Computed values

| compound | symmetry | theory | result |
|---|---|---|---|
| YPd2Al | P63/mmc, #194 | r2SCAN | energy above the convex hull 0.0 meV atom⁻¹; crystal binding energy relative to isolated atoms 4.94 eV atom⁻¹; electronic density of states at the Fermi level N(EF) 0.54 per eV per atom; bare electronic specific heat coefficient γ 5.04 mJ/(mol K²); mass density 7.29 g cm⁻³ |
| La4CeP5 | I4/m, #87 | r2SCAN+rVV10 | energy above the convex hull 1 meV atom⁻¹; crystal binding energy relative to isolated atoms 5.70 eV atom⁻¹; electronic density of states at the Fermi level N(EF) 0.44 per eV per atom; bare electronic specific heat coefficient γ 10.3 mJ/(mol K²); mass density 5.19 g cm⁻³ |
| AgGe2SbTe4 | Fmm2, #42 | r2SCAN+rVV10 | energy above the convex hull 40 meV atom⁻¹; crystal binding energy relative to isolated atoms 3.06 eV atom⁻¹; electronic density of states at the Fermi level N(EF) 0.008 per eV per atom; bare electronic specific heat coefficient γ 0.144 mJ/(mol K²); mass density 6.63 g cm⁻³; formation energy E_f calculated with spin–orbit coupling (SOC) -0.044 eV atom⁻¹ |
| BiO2 | I4/m, #87 | r2SCAN | energy above the convex hull 198 meV atom⁻¹; crystal binding energy relative to isolated atoms 3.56 eV atom⁻¹; electronic density of states at the Fermi level N(EF) 0.42 per eV per atom; bare electronic specific heat coefficient γ 1.19 ×10⁻⁴ k_B/K per atom; mass density 6.72 g cm⁻³; formation energy E_f calculated with spin–orbit coupling (SOC) -0.740 eV atom⁻¹ |
| Y3Ir2Sn3 | Cmcm | r2SCAN | energy above the convex hull 12 meV atom⁻¹; crystal binding energy relative to isolated atoms 5.44 eV atom⁻¹; electronic density of states at the Fermi level N(EF) 0.48 per eV per atom; bare electronic specific heat coefficient γ 9.12 mJ/(mol K²); mass density 9.06 g cm⁻³; formation energy E_f calculated with spin–orbit coupling (SOC) -0.883 eV atom⁻¹ |
| Sr4CdTl3 | I4/mmm, #139 | r2SCAN | energy above the convex hull 0.0 meV atom⁻¹; crystal binding energy relative to isolated atoms 2.29 eV atom⁻¹; electronic density of states at the Fermi level N(EF) 0.57 per eV per atom; bare electronic specific heat coefficient γ 10.80 mJ/(mol K²); mass density 6.68 g cm⁻³; formation energy E_f calculated with spin–orbit coupling (SOC) -0.521 eV atom⁻¹ |
| Rh2GaAl8 | C2/m, #12 | r2SCAN | energy above the convex hull 50 meV atom⁻¹; crystal binding energy relative to isolated atoms 4.32 eV atom⁻¹; electronic density of states at the Fermi level N(EF) 0.24 per eV per atom; bare electronic specific heat coefficient γ 6.2 mJ/(mol K²); mass density 4.81 g cm⁻³ |
| Eu4Bi2O | I4/mmm, #139 | r2SCAN+rVV10 | energy above the convex hull 0.0 meV atom⁻¹; crystal binding energy relative to isolated atoms 4.23 eV atom⁻¹; electronic density of states at the Fermi level N(EF) 0.07 per eV per atom; bare electronic specific heat coefficient γ 1.19 mJ/(mol K²); mass density 8.54 g cm⁻³; formation energy E_f calculated with spin–orbit coupling (SOC) -1.708 eV atom⁻¹ |
| K3Tl4I8 | C2/m, #12 | r2SCAN+rVV10 | energy above the convex hull 53 meV atom⁻¹; crystal binding energy relative to isolated atoms 2.60 eV atom⁻¹; electronic density of states at the Fermi level N(EF) 0.13 per eV per atom; bare electronic specific heat coefficient γ 4.7 mJ/(mol K²); mass density 4.85 g cm⁻³; formation energy E_f calculated with spin–orbit coupling (SOC) -0.967 eV atom⁻¹ |
| Th4AsSe2S | P2/m, #10 | r2SCAN+rVV10 | energy above the convex hull 6 meV atom⁻¹; crystal binding energy relative to isolated atoms 6.42 eV atom⁻¹; electronic density of states at the Fermi level N(EF) 0.59 per eV per atom; bare electronic specific heat coefficient γ 11.12 mJ/(mol K²); mass density 9.69 g cm⁻³; formation energy E_f calculated with spin–orbit coupling (SOC) -1.786 eV atom⁻¹ |
| tau-boride Co21Al2B6 | - | r2SCAN | energy above the convex hull 32 meV atom⁻¹; crystal binding energy relative to isolated atoms 5.11 eV atom⁻¹; electronic density of states at the Fermi level N(EF) 0.84 per eV per atom; bare electronic specific heat coefficient γ 57.7 mJ/(mol K²); mass density 8.04 g cm⁻³ |
| In5Bi3 | I4/mcm, #140 | r2SCAN+rVV10 | energy above the convex hull 54 meV atom⁻¹; crystal binding energy relative to isolated atoms 2.58 eV atom⁻¹; electronic density of states at the Fermi level N(EF) 0.49 per eV per atom; bare electronic specific heat coefficient γ 9.20 mJ/(mol K²); mass density 8.85 g cm⁻³; formation energy E_f calculated with spin–orbit coupling (SOC) 0.007 eV atom⁻¹ |